Simulation summary

[r2SCAN+U] nickel(III) fluoride (P21/c): cell volume V = 176.5 Å³, number of formula units Z = 4
[PET-MAD-S 1.6 (machine-learned potential)] Cd2Zn2SSe3 (Amm2): cell volume (16 atoms) = 396.2 Å³, volume per atom = 24.76 Å³
[EAM (force field)] W3Mo4 (C2/m): cell volume V = 221.5 Å³, number of atoms in the cell = 14
[DFT-r2SCAN] Hf2MnIr2PtAl2 (P-4m2): unit cell volume = 122.4 Å³, number of formula units Z = 1
[DFT-PBEsol] SrCaSn4 (P2/m): volume of the unit cell = 184.0 Å³, number of formula units Z = 1
[r2SCAN+rVV10] NaNb2TeSe3 (P3m1): conventional cell volume = 161.9 Å³, number of atoms in the cell = 7
[DFT-r2SCAN] BiCuO2 (C2/m): unit cell volume (Z = 4) = 276.6 Å³, volume per atom = 17.29 Å³
[DFT-r2SCAN] Sc2AsSe (C2/m): unit cell volume = 163.0 Å³, number of atoms in the cell = 8
[DFT (LDA)] CuAsS (P-3m1): unit cell volume (6 atoms) = 110.9 Å³
[PET-MAD-S 1.6 (machine-learned potential)] Sc2P (P4/nmm): cell volume = 109.9 Å³, number of formula units Z = 2
[r2SCAN+U] BaV4O8 (C2/m): unit cell volume = 378.8 Å³, number of atoms in the cell = 26
[PBE+D3(BJ)] YTaBr7F (P1): unit-cell volume (Z = 1) = 316.4 Å³
[r2SCAN+rVV10] Ir4Ge3Sb6Se3 (R-3): cell volume (hexagonal axes, 96 atoms) = 2184 Å³
[DFT-PBEsol] scandium sesquisulfide (R-3c): unit cell volume (hexagonal axes, 30 atoms) = 616.8 Å³, volume per atom = 20.56 Å³
[PET-OMat-S (machine-learned potential)] SiWCN (P3m1): unit-cell volume (4 atoms) = 44.27 Å³
[DFT-PBEsol] KTlInF7 (Amm2): unit cell volume (Z = 2) = 314.0 Å³, volume per atom = 15.70 Å³